Al3Hf2Pt (space group Cmmm, #65), at the lattice parameters of Ti2PtAl3 by HSE06 -> lowest optical phonon frequency at Γ (imaginary shown as negative) 117.2 cm-1
Mo3S4Se2Te2W (space group P3m1, #156) by rVV10 -> lowest optical phonon frequency at Γ (imaginary shown as negative) 15.77 cm-1
Al4CO4 (space group Cmc21), +0.5% biaxial strain in the (001) plane by r2SCAN+D3(BJ)-ATM -> lowest optical phonon frequency at Γ (imaginary shown as negative) 158.9 cm-1, orientationally averaged electronic relative permittivity εr,∞ 3.145, long-wavelength index of refraction (isotropic average) 1.773; vs measured: unstrained Al4CO4 (orthorhombic): refractive index = 1.985 (at 589 nm, least principal value)
ScVO4 (space group P2/c), at 12 GPa by PBEsol -> lowest optical phonon frequency at Γ (imaginary shown as negative) 170.8 cm-1, orientationally averaged electronic relative permittivity εr,∞ 6.880, long-wavelength index of refraction (isotropic average) 2.623